First-principles data

| Crystal | Symmetry | Case | Method | Remark | Result |
|---|---|---|---|---|---|
| ordered Ge₀.₅Si₀.₅C | P6̄m2, hexagonal | +1.5% [11̄00] uniaxial strain | r2SCAN+D3(BJ) | - | lowest ω_opt(Γ) (< 0 if imaginary) 40.11 cm^-1; mean phonon thermal conductivity κph at a temperature of 300 K 68.29 W m⁻¹ K⁻¹; in-plane (⊥ c) lattice thermal conductivity at room temperature 101.3 W m⁻¹ K⁻¹; directionally averaged lattice thermal conductivity at room temperature without isotope scattering 72.58 W m⁻¹ K⁻¹ |
| F2 H18 N2 Pd1 Sn6 | C2/m, monoclinic | P = 1.5 GPa | r2SCAN+rVV10 | - | atomic volume 13.1 Å3/atom |
| La₄NiAg intermetallic | P2₁/m, monoclinic | - | r2SCAN meta-GGA | - | net magnetization 0.00 μB/atom |
| Hf₂NiAu₃Al₂ intermetallic | P3m1, trigonal | - | r2SCAN meta-GGA | - | formation energy -0.57 eV/atom |
| ordered Mg₀.₇₅Zn₀.₂₅Se | P4̄3m, cubic | CB electrons | r2SCAN + spin-orbit coupling | - | thermoelectric power at room temperature and a carrier density of 1e+18 cm⁻³ -289 μV/K; thermoelectric power at room temperature and a carrier density of 1e+19 cm⁻³ -117 μV/K; thermoelectric power at room temperature and a carrier density of 1e+20 cm⁻³ -31 μV/K |
| beta-copper monoselenide | - | neutral vacant Se site (VSe), Wyckoff position 8f (0, 0.49, 0.57), in the Se-rich limit | r2SCAN meta-GGA | - | E_f (unrelaxed) 2.57 eV; change in net magnetic moment 0.0 μB |
| GeAs2O7 | P-1 | electrons | r2SCAN + spin-orbit coupling | - | thermoelectric power at 600 K and a carrier density of 1e+18 cm⁻³ -481 μV/K; thermoelectric power at 600 K and a carrier density of 1e+19 cm⁻³ -286 μV/K; thermoelectric power at 600 K and a carrier density of 1e+20 cm⁻³ -115 μV/K |
| strontium rhodium phosphide SrRh₂P₂ | I4/mmm, tetragonal | - | r2SCAN meta-GGA | - | resistivity temperature coefficient α at room temperature 0.37 % per K; ρ(77 K) 5.8 uOhm cm; 300 K resistivity of a 8 nm line along the most conductive of the three axes 45 uOhm cm; current-weighted carrier mean free path ℓ (300 K) 4.0 nm; Drude relaxation time at room temperature 6.9 fs; κe (Wiedemann–Franz, 300 K) 20 W m⁻¹ K⁻¹ |
| barium gallium selenide BaGa₂Se₄ | Cccm, orthorhombic | substitutional vanadium impurity at the Ga site | r2SCAN+rVV10 with HSE06 band edges | - | photoluminescence linewidth at room temperature for recombination of a conduction-band electron with the defect in charge state +1 0.33 eV |
| As1 O1 Y1 Zn1 | P4/nmm, tetragonal | - | r2SCAN meta-GGA | - | strongest infrared line wavenumber 361 cm^-1; IIR of the strongest band 1500 km/mol; IR intensity summed over all modes 3230 km/mol; max. polar LO freq. 560 cm^-1 |
| half-Heusler TaCoSn | - | H in an interstitial position (Hᵢ) | r2SCAN with HSE06 band edges | - | (+1/0) CTL above the VBM 1.51 eV; (+1/0) CTL below the CBM 0.02 eV |
| forsterite (magnesium orthosilicate) | Pnma, orthorhombic | substitutional Al impurity at the Mg site (AlMg), 4c position, (x, y, z) = (0.22, 0.25, 0.49), growth chemical potentials minimizing the defect's E_form | r2SCAN with HSE06 band edges | - | defect formation energy with EF halfway between the VBM and CBM -0.26 eV |
| hafnium palladium phosphide HfPd₂P₂ | P3̄m1, trigonal | (112̄0) surface plane, 7.8 Å thick | HSE06 hybrid DFT | - | mean density of states in a window of roughly ±0.2 eV centred on EF 0.359 states/eV per atom |
| Chevrel-phase SmMo₆S₈ | - | - | r2SCAN meta-GGA | - | bulk modulus 94 GPa |
| cesium potassium dysprosium chloride Cs₂KDyCl₆ | Fm3̄m, cubic | - | HSE06 hybrid DFT | 4f levels left out | calculated E_gap 6.62 eV |
| potassium lithium protactinium selenide KLiPa₂Se₅ | I4/mcm, tetragonal | - | r2SCAN+rVV10 | - | net magnetization 0.22 μB/atom |
| niobium molybdenum silicide Nb₄MoSi₃ | I4/mcm, tetragonal | - | r2SCAN meta-GGA | metallic, and in good metals electrons carry most of the heat | B/G 1.83; longitudinal acoustic velocity 7.09 km/s; shear sound velocity 3.99 km/s; average sound velocity 4.44 km/s; T_Debye 528 K; theoretical minimum κL 1.3 W m⁻¹ K⁻¹ |
| LiTaRuSi | F-43m | - | PET-OMat-S (machine-learned potential) | - | atomic volume 13.8 Å3/atom |
| K2NbCl4F2 | C2/m | - | r2SCAN+rVV10 | - | electron effective mass 12.00 m₀ |
| C₂H₂N₆O₄ | P2₁/c, monoclinic | P = 4 GPa | DD-PBE0 | - | calculated E_gap 6.20 eV |
| As1 La4 Se3 | R3̄m, rhombohedral | - | PET-OMat-S (machine-learned potential) | - | stiffness matrix element C44 51.39 GPa; isotropic Poisson ratio (VRH) 0.303; longitudinal sound velocity vl (polycrystalline) 4.121 km/s; shear sound speed (polycrystalline) 2.190 km/s; elastic Debye temperature θD 237.8 K |
| Rb2SrPa2O7 | I4/mmm | - | r2SCAN meta-GGA | - | mean Bader charge on rubidium atoms 0.85 e; mean Bader charge on strontium atoms 1.67 e; mean Bader charge on protactinium atoms 2.92 e; mean Bader charge on oxygen atoms -1.31 e |
| Cd1 Hg5 S1 Te5 | Cm, monoclinic | neutral native Cd interstitial (Cdᵢ), 36 atoms per supercell, pure elements as reference | DFT-LDA | doubtful: it includes the strain energy of another functional's geometry | defect formation enthalpy ΔHf 0.60 eV |
| I4/mmm Ba3In2O6(001) on P-3m1 BaMg2P2(10-11) | - | - | r2SCAN+rVV10 | - | interface separation energy 1.23 J/m2; minimum distance across the interface d_min 1.95 Å; interface dipole (ID) -0.532 eV |
| barium silver zirconium sulfide BaAg₂ZrS₄ | I222, orthorhombic | p-type carriers | r2SCAN + spin-orbit coupling | - | thermoelectric power at 600 K and a carrier density of 1e+18 cm⁻³ 478 μV/K; thermoelectric power at 600 K and a carrier density of 1e+19 cm⁻³ 283 μV/K; thermoelectric power at 600 K and a carrier density of 1e+20 cm⁻³ 115 μV/K |
| actinium trichloride | P6₃/m, hexagonal | T = 600 K | r2SCAN+rVV10 | - | phonon frequency below which 50% of the heat is carried for a grain size of 100 nm 44 cm^-1; phonon frequency below which 90% of the heat is carried for a grain size of 100 nm 127 cm^-1 |
| TaMoS3Se | P1 | W substituting for Mo (next to 3 S and 3 Se), 1 in 4 | optB88-vdW | - | mean density of states in a window of roughly ±0.4 eV centred on EF 0.517 states/eV per atom |
| TiMo₂Al intermetallic | F4̄3m, cubic | - | r2SCAN meta-GGA | - | real dielectric function ε1(633 nm) 3.5; imaginary dielectric function ε2(633 nm) 23 |
| ordered CdTe₀.₇₅S₀.₂₅ | Pmm2, orthorhombic | - | r2SCAN and r2SCAN+rVV10 | - | largest linear electro-optic coefficient 5.61 pm/V; maximum electro-optic figure of merit n³r 107 pm/V; largest electro-optic n³r normalised to the permittivity along the field 10.2 pm/V |
| Y2AgAu6 | C2/m | - | r2SCAN meta-GGA | - | mean Bader charge on yttrium atoms 1.82 e; mean Bader charge on silver atoms 0.14 e; mean Bader charge on gold atoms -0.63 e |
| HoGa₆ intermetallic | P4/nbm, tetragonal | - | r2SCAN meta-GGA | - | Ho 5d projected DOS at the Fermi level (states/eV per Ho atom) 0.24; Ga 4s projected DOS at the Fermi level (states/eV per Ga atom) 0.029; Ga 4p projected DOS at the Fermi level (states/eV per Ga atom) 0.10 |
| As1 Sc6 Se5 | C2/m, monoclinic | - | r2SCAN meta-GGA | - | bulk resistivity times mean free path along the axis where the product is largest 24.3 ×10⁻¹⁶ Ω m² |